DFT results

La2RhB10 in Pbam, No. 55 by r2SCAN → unscreened Drude ħω_p 2.97 eV, minimum unscreened plasma energy over polarizations 2.63 eV, lowest plasmon frequency 16.82 eV, percentage of solar radiation absorbed by an opaque slab 58 %, VLT (10 nm film) 36 %, width of the hyperbolic region 0.00 eV
Mn7O12 in Im-3 by r2SCAN+U → unscreened Drude ħω_p 2.01 eV, percentage of solar radiation absorbed by an opaque slab 75 %, VLT (10 nm film) 66 %, average interband ε₂ between 800 and 2500 nm 2.6
YPd6In5 in Cmmm, No. 65 by r2SCAN → unscreened Drude ħω_p 5.19 eV, minimum unscreened plasma energy over polarizations 4.57 eV, lowest plasmon frequency 11.86 eV, plasmonic figure of merit −ε′/ε″ at 633 nm 0.36, percentage of solar radiation absorbed by an opaque slab 36 %, VLT (10 nm film) 32 %
TiCoNiGe in I-4m2 by r2SCAN → unscreened Drude ħω_p 3.14 eV, minimum unscreened plasma energy over polarizations 2.69 eV, lowest plasmon frequency 18.71 eV, percentage of solar radiation absorbed by an opaque slab 48 %, VLT (10 nm film) 20 %, width of the hyperbolic region 0.00 eV
ScZrCr4 in I-4m2, No. 119 by r2SCAN → unscreened Drude ħω_p 2.54 eV, minimum unscreened plasma energy over polarizations 2.15 eV, lowest plasmon frequency 11.17 eV, percentage of solar radiation absorbed by an opaque slab 45 %, VLT (10 nm film) 23 %, width of the hyperbolic region 0.00 eV
Sc6Ru5Sn in Immm by r2SCAN → unscreened Drude ħω_p 3.84 eV, minimum unscreened plasma energy over polarizations 2.85 eV, lowest plasmon frequency 13.02 eV, percentage of solar radiation absorbed by an opaque slab 43 %, VLT (10 nm film) 32 %, width of the hyperbolic region 0.00 eV
YbCoC2 in Amm2, No. 38 by r2SCAN → unscreened Drude ħω_p 1.70 eV, minimum unscreened plasma energy over polarizations 1.37 eV, lowest plasmon frequency 14.77 eV, percentage of solar radiation absorbed by an opaque slab 55 %, VLT (10 nm film) 34 %, width of the hyperbolic region 0.00 eV
Mg3ZnSn2 in Ibam, No. 72 by r2SCAN → unscreened Drude ħω_p 4.35 eV, minimum unscreened plasma energy over polarizations 3.58 eV, lowest plasmon frequency 12.70 eV, percentage of solar radiation absorbed by an opaque slab 41 %, VLT (10 nm film) 6 %, width of the hyperbolic region 0.00 eV